compound & symmetry & theory & result \\
\hline
SrTiN2 & P4/nmm & PBEsol, with HSE06's band energies & acoustic phonons' share of the electrons' resistance, to the nearest 5% 5 %; momentum relaxation time of electrons 32 fs; electron mobility from full matrix elements, along the best axis 280 cm²/(V s); size of the Seebeck coefficient with 10¹⁸ electrons per cm³, by that model 410 μV/K; electrons' density-of-states mass on HSE06's bands 0.99 mₑ; electron mobility in the basal plane, where the crystal is tetragonal, trigonal or hexagonal 280 cm²/(V s) \\
Lu2CdS4 & Fd-3m & PBEsol, with HSE06's band energies & acoustic phonons' share of the electrons' resistance, to the nearest 5% 0.00 %; momentum relaxation time of electrons 26 fs; electron mobility from full matrix elements, along the best axis 160 cm²/(V s); size of the Seebeck coefficient with 10¹⁸ electrons per cm³, by that model 280 μV/K; electrons' density-of-states mass on HSE06's bands 0.26 mₑ; weighted electron mobility, the mobility times the density-of-states mass to the power 3/2 22 cm²/(V s) \\